Simulation summary

[r2SCAN meta-GGA] rhombohedral Ge3SiO8 (space group R-3): unit cell volume (hexagonal axes) = 297.8 Å³, number of atoms in the cell = 36
[r2SCAN meta-GGA] monoclinic La5Te7 (space group C2/m): unit cell volume = 892.1 Å³, number of atoms in the cell = 24